DFT results

Crystal  Space group  Functional  Shortfall of the RPA's cohesive energy [eV per atom]
monoclinic Sb2O5  C2/c, no. 15  derived from diffusion Monte Carlo on cohesion (with LDA's fixed nodes) and from the RPA on formation and cohesion (on r2SCAN's orbitals)  0.30